[EV93] HfSn3S4Se2Te2 (Cm, #8), (001) plane strained biaxially by -2.4%: average DOS within approximately ±0.4 eV of the Fermi level = 0.202 states/eV per atom
[r2SCAN+U+rVV10] RbLiFeBr4 (I-4): m* of holes parallel to the (001) plane = 5.7 mₑ
[HSE] InAl2SnS6 (C2/c): calculated VBM–CBM gap = 0.00 eV
[revTPSS] ZrSeS (P3m1, #156): ΔEf = -1.50 eV atom⁻¹
[SG4] KIn4I5 (I4/m): CBM effective mass = 0.35 mₑ
[r²SCAN] La2MgRh2 (P4/mbm, #127): magnitude of the Mg quadrupole coupling constant = 7.88 MHz, highest-frequency Mg NQR line = 2.36 MHz, rhodium electric field gradient (Vzz) = 6.55 ×10²¹ V/m², electric field gradient asymmetry η at the rhodium nucleus = 0.81
[r2SCAN+rVV10] InSn3I8 (R-3m, #166): density of electronic states at εF = 0.11 per eV per atom
[r²SCAN] LaAu2ZnGe (I-4m2, #119): unscreened free-electron (Drude) plasma energy = 4.73 eV, minimum principal-axis bare plasma energy ħω_p,min = 3.77 eV, lowest plasmon energy ħω_pl = 12.59 eV, plasmonic quality factor −ε1/ε2 at 633 nm = 0.28, solar absorptance at zero transmittance = 39 %, light transmittance τv of a 10 nm layer = 24 %
[r²SCAN] V8W3Al (R3m, #160): V–V nearest-neighbor distance = 2.44 Å, shortest V–W distance = 2.87 Å, shortest V–Al distance = 2.88 Å
[Boltzmann equation in the hybrid HSE06] chalcopyrite CuBSe2 (I-42d, #122), temperature: 300: average lattice thermal conductivity at 300 K from the Boltzmann transport equation (HSE06) = 6.50 W/(m·K), κL along the lowest-κ direction at 300 K (HSE06, BTE) = 6.22 W/(m·K), anisotropy factor κ_lat(max)/κ_lat(min) at T = 300 K from the BTE with the HSE06 hybrid functional = 1.14, average phonon linewidth-to-frequency ratio at 300 K from the Boltzmann transport equation with HSE06 = 1.55 %, wave-like tunneling fraction of κL at 300 K from the Boltzmann transport equation with HSE06 = 2.80 %
[r²SCAN] TiTa2Ru (I4/mmm, #139): PDOS(EF) of titanium 3d orbitals per eV per atom of Ti = 0.65, PDOS(EF) of tantalum 5d orbitals per eV per atom of Ta = 0.57, PDOS(EF) of ruthenium 4d orbitals per eV per atom of Ru = 0.26
[r2SCAN+rVV10] Rb2LiRhBr6 (P-3m1, #164): magnitude of the Br quadrupole coupling constant = 284 MHz, highest-frequency Br NQR line = 142 MHz
[r²SCAN] CsAlS2 (C2/c, #15), +0.8% uniaxial deformation along [010]: ε(0) = 7.1
[r²SCAN] dialuminium titanium pentaoxide (Cmc21, #36), for T = 300 K: Λ_median of heat-carrying phonons = 81 nm, median group velocity of heat-carrying phonons = 4.6 km/s, median phonon lifetime (heat-carrying modes) = 18 ps
[r²SCAN] LaNiBi (F-43m, #216): ΔEf = -0.76 eV atom⁻¹
[r2SCAN+U+rVV10] chromium(IV) fluoride (C2/c, #15): number of 3d electrons per chromium atom in filled states = 3.7, VBM-referenced center of mass of the occupied Cr 3d partial DOS = -3.33 eV, number of 2p electrons per fluorine atom in filled states = 5.5, VBM-referenced center of mass of the occupied F 2p partial DOS = -3.33 eV
[r2SCAN+U] CdV2O4 (I41/a, #88): ΔEf = -2.20 eV atom⁻¹
[r²SCAN] CaPd4Ga6 (P-6m2): shortest Pd–Ga distance = 2.54 Å, shortest Ca–Ga distance = 3.22 Å
[r²SCAN] V3Mn2Rh (P4/mmm): compression modulus = 115 GPa
[r²SCAN] Li2ScNpSe4 (P2/m, #10): number of 3d electrons per scandium atom in filled states = 1.6, number of 6d electrons per neptunium atom in filled states = 2.1, number of 5f electrons per neptunium atom in filled states = 4.2, VBM-referenced center of mass of the occupied Np 5f partial DOS = -0.87 eV, number of 4p electrons per selenium atom in filled states = 4.8, VBM-referenced center of mass of the occupied Se 4p partial DOS = -3.35 eV
[LDA] Bi4Sb2Se4Te5 (Cm, #8), sheet, 1 layer thick (remark: doubtful): conduction band minimum below the vacuum level = 4.74 eV
[r2SCAN+rVV10] MoTe2/HfSe2 vdW heterojunction: binding energy per unit area = 15.7 meV/Å², d_int = 3.65 Å, interface dipole (ID) = -0.125 eV
[r2SCAN shifted to the HSE06 gap] AuSbF6 (P-1, #2): n∞ = 1.56, high-frequency dielectric constant = 2.43, n at 589 nm = 1.58, Δn (long-wavelength limit) = 0.044, Δn(589 nm) = 0.060, Abbe number Vd = 27
[r²SCAN] CaPd3O6 (Cmmm): calcium electric field gradient (Vzz) = -5.57 ×10²¹ V/m², electric field gradient asymmetry η at the calcium nucleus = 0.25, magnitude of the Ca quadrupole coupling constant = 5.50 MHz, highest-frequency Ca NQR line = 1.17 MHz
[SevenNet-l3i5 (machine-learned potential)] Ti3Cr2Si2C7 (R3m, #160): mean atomic volume = 11.6 Å³ per atom
[HSE06 with spin–orbit coupling] InxGa1−xSb (x = 0.8125)/CdS1−xTex (x = 0.875), pseudomorphic on InSb(110) (remark: a layer has next to no gap; this method failed a lab check: barrier for electrons): conduction band discontinuity ΔEc (positive if higher in the second layer) = 0.356 eV
[r²SCAN] PuAsOSe2 (Pccm, #49): arsenic electric field gradient (Vzz) = 9.14 ×10²¹ V/m², electric field gradient asymmetry η at the arsenic nucleus = 0.32, magnitude of the As quadrupole coupling constant = 68.7 MHz, highest-frequency As NQR line = 34.9 MHz
[HSE] strontium mononitride(001) surface (C2/m, #12), film thickness 13.3 Å: calculated VBM–CBM gap = 0.00 eV
[r2SCAN+rVV10 with HSE06 band edges] Aea2 Si2CN4(100) on P213 RuSi(110), fit 2: valence band discontinuity ΔEv (positive if higher in the film) = -2.20 eV, conduction band discontinuity ΔEc (positive if higher in the film) = 2.87 eV
[r2SCAN+rVV10 shifted to the HSE06 gap] TlHgNpBr6 (P312, #149): n∞ = 2.17, high-frequency dielectric constant = 4.72, n at 589 nm = 2.53, Δn (long-wavelength limit) = 0.010, Δn(589 nm) = 0.673, direct absorption edge (α = 1 μm⁻¹) = 1.83 eV
[r2SCAN+rVV10] CaLaAsSe (R3m), at 600 K: wavenumber below which modes carry 50% of the heat in a polycrystal with 100 nm grains = 72 cm⁻¹, wavenumber below which modes carry 90% of the heat in a polycrystal with 100 nm grains = 131 cm⁻¹
[SevenNet-l3i5 (machine-learned potential)] Cd2GeTe4 (I-4, #82): mean atomic volume = 34.7 Å³ per atom